Simulation summary

Task: estimate the r²SCAN result for IrSn4 (P3121).
Answer: distance between the nearest iridium and tin atoms 2.73 Å

Q: What does r²SCAN+rVV10 give for TlCl (#63)?
A: The distance between the nearest thallium and chlorine atoms is 2.97 Å.